Calculated properties

Co1 Ge2 La1 Ru1 [No. 119]; DFT-r2SCAN; modulus of elasticity in shear 70.8 GPa; Young's modulus 178 GPa; ν 0.25; density 8.21 g/cc; bulk modulus (K) 118 GPa; universal anisotropy factor A_U 0.32
Ca1 Cr2 P2 [No. 139]; DFT-r2SCAN; C_abs/V of a small sphere in water (400–700 nm) 17 μm²/μm³; C_abs/V of a small sphere in water (700–1350 nm) 8.7 μm²/μm³
Ac2 Ag1 In3 [No. 8]; DFT-r2SCAN; plasma frequency 2.53 eV; Fermi-surface rms average of v_F 3.81 ×10⁵ m/s; ρ_0 × λ 32.9 ×10⁻¹⁶ Ω m²; minimum unscreened plasma frequency 2.14 eV; largest principal value of ω_p 2.75 eV; resistivity–mean free path product along the best axis 28.9 ×10⁻¹⁶ Ω m²
MgIrRuFeC [Pmmm]; DFT-HSE06 (remark: not the ground state); K_0 208 GPa
BaAuCmSe3 [No. 63]; r²SCAN+rVV10; electron DOS mass m_de 1.5 m_e; effective conduction band density of states (300 K) 4.5e+19 cm⁻³; energy offset of the next same-spin conduction band 0.00 eV; valence-band hole effective mass 0.69 m_e; density-of-states mass m_d* for holes 0.78 m_e; 300 K effective density of valence-band states N_V 1.7e+19 cm⁻³
F4 K1 Sm1 [No. 62]; DFT-r2SCAN; rms displacement of F along the a axis at 298 K 0.101 angstrom; rms vibrational amplitude of F in the b direction at 298 K 0.097 angstrom; u_rms,∥c(F, 298 K) 0.101 angstrom
PdZnAl3 [Cmce]; DFT-r2SCAN; PDOS(E_F) of palladium 4d orbitals per eV per atom of Pd 0.073; PDOS(E_F) of zinc 3d orbitals per eV per atom of Zn 0.009; PDOS(E_F) of aluminum 3p orbitals per eV per atom of Al 0.25
B6 Ru1 Zr2 [No. 55]; DFT-r2SCAN; reflectance at 450 nm 47 %; reflectance at 550 nm 47 %; reflectance at 633 nm 50 %; reflectance at 650 nm 50 %
TbPt2Si [Pnma]; DFT-r2SCAN; imaginary part of the interband dielectric function at 3 eV 13; imaginary part of the interband dielectric function at 5 eV 8.4
Cl6 Cu1 K1 Pu1 [No. 2]; r²SCAN+U+rVV10; mean Bader charge on potassium atoms 0.87 e; mean Bader charge on copper atoms 0.83 e; mean Bader charge on plutonium atoms 2.22 e; mean Bader charge on chlorine atoms -0.65 e
In3 S6 Y1 [No. 11]; DFT-r2SCAN; average on-site force constant of Y 114 N/m; average on-site force constant of In 116 N/m; average on-site force constant of S 112 N/m
TlCu3O2 [P2]; DFT-PBEsol; lowest optical phonon frequency at Γ (imaginary shown as negative) 22.55 1/cm
P3 Sc4 Se1 [No. 65]; DFT-r2SCAN; PDOS(E_F) of scandium 3d orbitals per eV per atom of Sc 0.36; PDOS(E_F) of phosphorus 3p orbitals per eV per atom of P 0.056; PDOS(E_F) of selenium 4p orbitals per eV per atom of Se 0.049
CaCrAs2 [R-3m]; DFT-r2SCAN; magnetic moment 0.00 μ_B/atom
Fe1 Rh4 [No. 166], at 8 GPa; DFT-PBEsol; theoretical band gap 0.00 eV
Mn2Pd5In [Pbam]; DFT-r2SCAN; density of states at the Fermi level 0.22 per eV per atom